[r2SCAN+rVV10] tetragonal Hf₂NbIn [P4/mmm]: red-green coordinate a* minus yellow-blue coordinate b* = 8.4
[r2SCAN+rVV10] tetragonal Ac₅GaTe₄ [I4/m]: red-green coordinate a* minus yellow-blue coordinate b* = -2.4